Compound, Symmetry, experiment, Theory, Heat of formation [eV per atom]
SrCaAu2F8, I422, -, r2SCAN meta-GGA, -2.6
ScAgHfSe₄, #74, -, SG4, -1.2
Cu3Sn, I4/mmm, "Cu3Sn (orthorhombic Cu3Ti type, Pmmn): formation enthalpy -32.8 kJ/mol", RPA@r2SCAN, 0.0
Ag₂IrI₆, #148, -, r2SCAN+D3(BJ)-ATM, -0.4